DFT results

Q: What does r2SCAN give for Ba2PdAu3Ga4 [#115]?
A: The formation energy relative to the convex hull is 21 meV atom⁻¹, the atomisation energy per atom is 3.63 eV atom⁻¹, the N(E_F) is 0.54 per eV per atom, the bare electronic specific heat coefficient γ is 12.7 mJ/(mol K²), the density ρ is 9.27 g/cc and the E_form (SOC) is -0.666 eV atom⁻¹.